Computed values

Calculations on bismuth iron tantalum oxide (Bi12FeTa3O28) (space group No. 1) with DFT (r2SCAN) (remark: the magnetic order is undecided) yield a net magnetic moment of 0.07 μB/atom. With DFT (r2SCAN), we obtain for lithium strontium manganese nitride (Li3SrMnN3) (space group No. 148) a net magnetic moment of 0.00 μB/atom. With hybrid DFT (HSE06), we obtain for La7IrO12 (space group R-3) a net magnetic moment of 0.00 μB/atom. With DFT (r2SCAN), we obtain for Ca4GeBi (space group No. 15) a net magnetic moment of 0.06 μB/atom.